Calculated properties

When the (0001) surface of Ca2Pd3Al in R-3m is calculated with r²SCAN, the E_vac − EF is 2.79 eV. We ran r²SCAN on a (001) slab of Mn₄As₃ in C2/m (outermost layer Mn, subsurface As, Mn, As, Mn and MnAs) and found that its E_vac − EF is 3.41 eV. When a (001) slab of Ir₃BiBa₂O₁₂ in C2/m (outermost layer Ba, subsurface 2 O) is calculated with r²SCAN, the E_vac − EF is 4.04 eV. We ran r²SCAN on a (100) slab of MoW₂Ta₃ in P2/m (11.2 Å thick film) and found that its E_vac − EF is 3.85 eV. We ran r²SCAN on a (110) slab of pyrite-type GeN₂ (9.9 Å thick film) and found that its E_vac − EF is 5.12 eV. When the (100) surface of rock-salt SnAs in Fm-3m (ending in SnAs over SnAs) is calculated with r²SCAN, the E_vac − EF is 4.28 eV. We ran r²SCAN on a (100) slab of Al₅PtIr₄ in P4/mmm (outermost layer 2 Al (out of 5 Al), subsurface Ir₄Pt) and found that its E_vac − EF is 4.24 eV. When a (010) slab of Ir₂LaB₂ in Fddd (outermost layer B, subsurface LaIr₂) is calculated with r²SCAN, the E_vac − EF is 3.98 eV. When a two-dimensional crystal of ReMoTiS₆ in Cm (2-layer stack) is calculated with rVV10, the E_vac − EF is 5.64 eV. We ran r²SCAN on a (001) slab of Ni₄Ge₃Si in P2₁/m (outermost layer Ge, subsurface Ni, Ni and Si) and found that its E_vac − EF is 4.55 eV. We ran r²SCAN on a (100) slab of Pt₅MgP in P4/mmm (outermost layer Pt₃P, subsurface MgPt₂) and found that its E_vac − EF is 5.36 eV. We ran r²SCAN on a (101̄0) slab of CrBa₃N₃ in P6₃/m (outermost layer Ba, subsurface N) and found that its E_vac − EF is 2.32 eV.